DFT results

formula, functional, remark, inverse interface capacitance with frozen ions [m²/F], added equivalent oxide thickness with frozen ions [Å]
"P42/nmc ZrO2(100), distorted by relaxation, on P42/mnm RuO2(100)", r²SCAN+rVV10, an idealized interface; this method failed its lab check, 3.1, 1.1